At the r2SCAN+rVV10 level, amorphous Si68N12H20 (at.%, mass density 2.341 g cm⁻³) (remark: a learned potential made the glass) shows a Young's modulus of 109 GPa, a mean coordination of 3.83, a mean bond length of 2.192 Å, a formation energy of -0.00663 eV/atom and a pressure of 2.9 GPa. At the r2SCAN+rVV10 level, amorphous B75C9N16 (mass density 2.434 g cm⁻³) (remark: a learned potential made the glass) shows a Young's modulus of 338.061 GPa, a mean coordination of 4.657, a mean bond length of 1.697 Å, a formation energy of -0.087 eV/atom and a pressure of -2.839 GPa.